Calculated properties

| Formula | Functional | Remark | Result |
|---|---|---|---|
| Zn(0001) [P6_3/mmc] on HfO2(111) [Fm-3m] | r²SCAN+rVV10 | this method failed a lab check: work of separation | interfacial work of separation 0.52 J/m² |
| BaNiO3(10-10) [P6_3/mmc] on K2SiF6(111) [Fm-3m] | r²SCAN+rVV10 | - | interfacial work of separation 0.515 J/m²; minimum interfacial distance 2.81 Å; interface dipole -0.125 eV |
| TaB2(0001) [P6/mmm] on CoGe2(201) [Cmce] | r²SCAN+rVV10 | - | interfacial work of separation 4.28 J/m²; minimum interfacial distance 2.50 Å; contact potential across the interface 0.0611 eV |
| LiCl(100) [Fm-3m] on SrO(100) [Fm-3m] | r²SCAN+rVV10 | - | interfacial work of separation 0.742 J/m²; minimum interfacial distance 2.31 Å; interface dipole 2.72 eV |